DFT results

monoclinic AgTi4S8 [P2/m, no. 10] by r2SCAN+rVV10, from the Fermi surface → ⟨ω_p⟩ 2.26 eV
monoclinic Y3CI4 [P21/m, no. 11] by r2SCAN+rVV10, from the Fermi surface → ⟨ω_p⟩ 1.65 eV